Computed values

- TaNb5W4Mo4 in Amm2: r2SCAN meta-GGA unit cell volume (28 atoms) 464.9 Å³
- Nb2Ru2CN in Pm: HISS volume of the conventional unit cell 73.31 Å³, number of formula units Z 1
- MoNbS4 in Amm2: r2SCAN+D3(BJ) cell volume V 224.0 Å³, number of atoms in the cell 12
- Ni2PdSe4 in Cmmm: r2SCAN+rVV10 unit cell volume 247.3 Å³, number of atoms in the cell 14, volume per atom 17.67 Å³
- W3Pd in Pm-3n: r2SCAN meta-GGA conventional cell volume 124.6 Å³, number of atoms in the cell 8, volume per atom 15.57 Å³
- Rb3LuBr5Cl in P1: r2SCAN meta-GGA unit cell volume (Z = 1) 388.5 Å³
- Ga2AlN3 in P63mc: PET-MAD-S 1.6 (machine-learned potential) unit cell volume 132.7 Å³, number of formula units Z 2
- CuFe(CO3)2 in P21: r2SCAN+U+rVV10 unit cell volume 200.6 Å³, number of formula units Z 2